DFT results

Compound	Functional	Unit cell volume (Z = 4) [Å³]
c-BN	LDA	46.10